1. rhombohedral DyOF, element: F, hole: whole: r2SCAN, with a whole hole F K-edge E0 (first inflection, FCH) 688.1 eV, energy of the first absorption maximum at the fluorine K edge in the full-core-hole (FCH) approximation 689.0 eV, σ_abs at the first F K-edge XAS peak (FCH) 0.569 Mb, energy of the strongest F K-edge peak (full core hole) 691.8 eV